Simulation summary

We ran r2SCAN meta-GGA on Co2 Ga1 Lu2 in Immm and found that its maximum local magnetic moment is 1.08 Bohr magnetons, its net magnetization is 0.00 T, its absolute DOS spin polarization at EF is 0.0 % and its energy of the lowest non-ferromagnetic order relative to the ferromagnetic state is -13 meV per magnetic atom.

We ran r2SCAN meta-GGA on Ba2ThSnO6 in C2/m and found that its E_form is -3.06 eV/atom.

When B1 Pb1 Ti3 in Pm-3m (cell parameters taken from Sc3BPb) is calculated with DFT (PBEsol), the D(E) averaged from about 0.2 eV below to about 0.2 eV above EF is 1.048 states/eV per atom and the largest local spin magnetic moment μ_spin is 0.000 Bohr magnetons.

When BaTh2Sb4Te2 in I4/mmm is calculated with r2SCAN+rVV10, the calculated bandgap is 0.00 eV.